Calculated properties

At the PBEsol level, LaAl2Si2 (space group #69) shows a cell volume V of 376.3 Å³, a number of formula units Z of 4 and a volume per atom of 18.81 Å³.
At the r2SCAN level, TaNiBi (space group #51) shows a cell volume V (6 atoms) of 126.1 Å³.
At the BEEF-vdW level, YPtGe (space group #186) shows a cell volume V of 121.1 Å³ and a number of atoms in the cell of 6.
At the LDA level, PbVO2(SeO3)F (space group #61) shows a cell volume V of 972.7 Å³ and a number of formula units Z of 8.